Calculated properties

Within r2SCAN meta-GGA, InSeS [P21/c] is found to have a unit cell volume of 318.6 Å³ and a number of formula units Z of 4. rhombohedral Ga2TeS [R-3m, No. 166] was studied in DFT (PBE), where its unit cell volume (hexagonal axes) equals 263.8 Å³ and its number of formula units Z equals 3. hexagonal Laves phase MgCo2 was studied in r2SCAN meta-GGA, where its volume of the unit cell equals 158.3 Å³ and its number of atoms in the cell equals 12. Within PET-OMAD-S (machine-learned potential), cubic Be4TeO7 [F-43m, No. 216] is found to have a conventional cell volume of 450.5 Å³ and a number of atoms in the cell of 48. PaPu4S5 [P-1] was studied in r2SCAN meta-GGA, where its unit cell volume equals 219.1 Å³ and its number of formula units Z equals 1. GaBiC [R-3m] was studied in r2SCAN+rVV10, where its unit-cell volume (hexagonal axes, Z = 6) equals 322.6 Å³. trigonal LaSc2NC2 [P-3m1, No. 164] was studied in HSE06 hybrid DFT, where its unit-cell volume (Z = 1) equals 86.81 Å³. Within r2SCAN meta-GGA, rhombohedral La2MgMnO6 [R-3, No. 148] is found to have a cell volume (hexagonal axes, Z = 3) of 349.2 Å³. ScMgMo [P4/nmm] was studied in DFT-LDA, where its volume of the conventional unit cell (Z = 2) equals 115.0 Å³. Within GFN1-xTB (tight binding), rhombohedral PbGeSi4N8 [R3m, No. 160] is found to have a cell volume (hexagonal axes) of 419.7 Å³ and a number of atoms in the cell of 42. Within DFT (PBEsol), tetragonal Zn4GeSiO8 [I-4, No. 82] is found to have a conventional cell volume of 326.8 Å³ and a number of atoms in the cell of 28. Within r2SCAN0, tetragonal ScTaSi2O8 [I-4m2, No. 119] is found to have a unit cell volume (Z = 2) of 244.3 Å³. Within DFT (PBEsol), In3Al2B3P8 [P222] is found to have a conventional cell volume of 292.6 Å³ and a number of atoms in the cell of 16. tetragonal ordered Ta0.5Nb0.5Se4 [P422, No. 89] was studied in DFT (PBEsol), where its unit cell volume equals 219.5 Å³, its number of atoms in the cell equals 10 and its volume per atom equals 21.95 Å³. Ga2Al2B3N7 [Imm2] was studied in DFT (PBEsol), where its unit cell volume (Z = 2) equals 239.4 Å³. orthorhombic Fr2Al2As2O7 [Imm2, No. 44] was studied in r2SCAN meta-GGA, where its volume of the unit cell equals 501.5 Å³, its number of atoms in the cell equals 26 and its volume per atom equals 19.29 Å³.